Computed values

Task: estimate the r2SCAN+rVV10 result for amorphous Sn$_5$Ge$_{38}$Se$_{57}$ (at.%) (remark: a learned potential made the glass; this method failed its lab check; its conductivities tend to be low).
Answer: vibrational thermal conductivity at 600 K in the Allen–Feldman model 0.183 W m⁻¹ K⁻¹

Task: estimate the r2SCAN+rVV10 result for amorphous Al$_2$O$_3$–HfO$_2$ (36.1 mol% Al$_2$O$_3$, 63.9 mol% HfO$_2$) (remark: a learned potential made the glass; this method failed its lab check; its conductivities tend to be low).
Answer: vibrational thermal conductivity at 100 K in the Allen–Feldman model 0.382 W m⁻¹ K⁻¹, vibrational thermal conductivity at 150 K in the Allen–Feldman model 0.567 W m⁻¹ K⁻¹, vibrational thermal conductivity at 200 K in the Allen–Feldman model 0.716 W m⁻¹ K⁻¹, vibrational thermal conductivity at 250 K in the Allen–Feldman model 0.829 W m⁻¹ K⁻¹, vibrational thermal conductivity at 400 K in the Allen–Feldman model 1.02 W m⁻¹ K⁻¹ and vibrational thermal conductivity at 500 K in the Allen–Feldman model 1.08 W m⁻¹ K⁻¹

Q: What does r2SCAN+rVV10 give for amorphous Si$_{0.64}$Al$_{0.36}$O$_{0.69}$N$_{0.75}$ (remark: a learned potential made the glass; this method failed its lab check; its conductivities tend to be low)?
A: The vibrational thermal conductivity at 600 K in the Allen–Feldman model is 1.58 W m⁻¹ K⁻¹.

Task: estimate the r2SCAN+rVV10 result for amorphous Ga$_{23}$Ge$_{21}$As$_{23}$Se$_{33}$ (at.%) (remark: a learned potential made the glass; this method failed its lab check; its conductivities tend to be low).
Answer: vibrational thermal conductivity at 100 K in the Allen–Feldman model 0.199 W m⁻¹ K⁻¹, vibrational thermal conductivity at 150 K in the Allen–Feldman model 0.217 W m⁻¹ K⁻¹, vibrational thermal conductivity at 200 K in the Allen–Feldman model 0.225 W m⁻¹ K⁻¹, vibrational thermal conductivity at 250 K in the Allen–Feldman model 0.229 W m⁻¹ K⁻¹, vibrational thermal conductivity at 400 K in the Allen–Feldman model 0.233 W m⁻¹ K⁻¹ and vibrational thermal conductivity at 500 K in the Allen–Feldman model 0.234 W m⁻¹ K⁻¹

Q: What does r2SCAN+rVV10 give for amorphous Si64N36 at 2.550 g/cm³ (remark: a learned potential made the glass; this method failed its lab check; its conductivities tend to be low)?
A: The vibrational thermal conductivity at 600 K in the Allen–Feldman model is 1.05 W m⁻¹ K⁻¹.

Task: estimate the r2SCAN+rVV10 result for amorphous Zn58Sn42 oxide (remark: a learned potential made the glass; this method failed its lab check; its conductivities tend to be low).
Answer: vibrational thermal conductivity at 600 K in the Allen–Feldman model 0.922 W m⁻¹ K⁻¹

Q: What does r2SCAN+rVV10 give for amorphous Ge$_{19}$Te$_{26}$Se$_{55}$ (at.%) (remark: a learned potential made the glass; this method failed its lab check; its conductivities tend to be low)?
A: The vibrational thermal conductivity at 100 K in the Allen–Feldman model is 0.118 W m⁻¹ K⁻¹, the vibrational thermal conductivity at 150 K in the Allen–Feldman model is 0.124 W m⁻¹ K⁻¹, the vibrational thermal conductivity at 200 K in the Allen–Feldman model is 0.126 W m⁻¹ K⁻¹, the vibrational thermal conductivity at 250 K in the Allen–Feldman model is 0.127 W m⁻¹ K⁻¹, the vibrational thermal conductivity at 400 K in the Allen–Feldman model is 0.128 W m⁻¹ K⁻¹ and the vibrational thermal conductivity at 500 K in the Allen–Feldman model is 0.128 W m⁻¹ K⁻¹.

Task: estimate the r2SCAN+rVV10 result for amorphous HfO$_2$–ZrO$_2$–BaO (59 mol% HfO$_2$, 35 mol% ZrO$_2$, 6 mol% BaO) (remark: a learned potential made the glass; this method failed its lab check; its conductivities tend to be low).
Answer: vibrational thermal conductivity at 600 K in the Allen–Feldman model 0.967 W m⁻¹ K⁻¹

Q: What does r2SCAN+rVV10 give for amorphous Zn57Si22Sn21 oxide (remark: a learned potential made the glass; this method failed its lab check; its conductivities tend to be low)?
A: The vibrational thermal conductivity at 600 K in the Allen–Feldman model is 0.809 W m⁻¹ K⁻¹.

Task: estimate the r2SCAN+rVV10 result for amorphous Al$_2$O$_3$–SiO$_2$–GeO$_2$–La$_2$O$_3$ (31.2 mol% Al$_2$O$_3$, 34.7 mol% SiO$_2$, 26.4 mol% GeO$_2$, 7.6 mol% La$_2$O$_3$) (remark: a learned potential made the glass; this method failed its lab check; its conductivities tend to be low).
Answer: vibrational thermal conductivity at 600 K in the Allen–Feldman model 0.990 W m⁻¹ K⁻¹

Task: estimate the r2SCAN+rVV10 result for amorphous B$_{29}$C$_{65}$N$_6$ (at.%, mass density 2.743 g cm⁻³) (remark: a learned potential made the glass; this method failed its lab check; its conductivities tend to be low).
Answer: vibrational thermal conductivity at 100 K in the Allen–Feldman model 0.458 W m⁻¹ K⁻¹, vibrational thermal conductivity at 150 K in the Allen–Feldman model 0.873 W m⁻¹ K⁻¹, vibrational thermal conductivity at 200 K in the Allen–Feldman model 1.29 W m⁻¹ K⁻¹, vibrational thermal conductivity at 250 K in the Allen–Feldman model 1.67 W m⁻¹ K⁻¹, vibrational thermal conductivity at 400 K in the Allen–Feldman model 2.46 W m⁻¹ K⁻¹ and vibrational thermal conductivity at 500 K in the Allen–Feldman model 2.76 W m⁻¹ K⁻¹

Q: What does r2SCAN+rVV10 give for amorphous Ta$_2$O$_5$–La$_2$O$_3$–Al$_2$O$_3$ (60 mol% Ta$_2$O$_5$, 23 mol% La$_2$O$_3$, 17 mol% Al$_2$O$_3$) (remark: a learned potential made the glass; this method failed its lab check; its conductivities tend to be low)?
A: The vibrational thermal conductivity at 600 K in the Allen–Feldman model is 0.812 W m⁻¹ K⁻¹.